Computed values

With r2SCAN meta-GGA, we obtain for TbCo5P3 in Pnma a volume of 12.1 Å³/atom.

Calculations on Ir(111) on YVO4(110) (zircon structure) with r2SCAN+rVV10 (remark: this method failed a lab check: a work of adhesion's change between two substrates) yield a work of separation of 1.02 J/m², a work of adhesion (at most twice the metal's surface energy) of 1.02 J/m² and a contact angle of 130 degrees.

Calculations on triclinic S3 Sc2 in P-1 with r2SCAN + SOC yield a undoped conductivity over relaxation time (900 K) of 0.00074 ×10¹⁸ per Ω m s.

With MACE-MPA-0 (machine-learned potential), we obtain for monoclinic Be3 Pb1 S1 Se2 Te1 in Cm a bulk modulus of 54 GPa.

Calculations on monoclinic Au1 Br4 I1 K2 in C2/m with vdW-DF-cx yield a computed band gap of 0.57 eV.

Calculations on tetragonal K1 P2 Ru2 in I4/mmm with r2SCAN meta-GGA yield a states at the Fermi level of 0.43 per eV per atom.

With r2SCAN meta-GGA, we obtain for orthorhombic Co2 Si1 Y1 in Cmcm a nearest neighbours (Co–Co) of 2.22 Å, a nearest neighbours (Co–Si) of 2.26 Å and a nearest neighbours (Y–Co) of 2.95 Å.

Calculations on tetragonal In4 Ni1 in I41/a with PET-OMat-S (machine-learned potential) yield an elastic constant C44 of 14.84 GPa, a Poisson's ratio (Hill average) of 0.340, a longitudinal speed of sound in a polycrystal of 3.147 km/s, a transverse speed of sound in a polycrystal of 1.550 km/s and an elastic Debye temperature of 181.4 K.

Calculations on antisite Zn on the In sublattice in triclinic Ag1 In1 S5 Zn3 in P1 (under growth conditions most conducive to the defect, on the 1a site at (0.5, 0.74, 0.2)) with r2SCAN with HSE06 band edges (remark: further charges may be stable) yield a formation energy with Fermi level in mid gap of 0.11 eV.

Calculations on cubic C1 Co6 Mg2 in Fm-3m with r2SCAN meta-GGA yield a plasma frequency of 3.34 eV, a rms Fermi velocity of 2.95 ×10⁵ m/s, a resistivity times mean free path of 14.4 ×10⁻¹⁶ Ω m² and a spin polarisation of current of 36 %.

Calculations on rhombohedral F6 Mn1 Zn2 in R3 with r2SCAN+U yield an other spins edge below the valence band top of 1.96 eV and an other spins edge above the conduction band bottom of 0.33 eV.

With r2SCAN with HSE06 band edges, we obtain for Bi on Pt's site in Bi2Pt2O7 in Fd-3m a relaxation energy (hole capture at charge -1) of 0.26 eV, a mean phonon energy (hole capture at charge -1) of 42 meV and a lower bound on the Huang Rhys factor (hole capture at charge -1) of 6.1.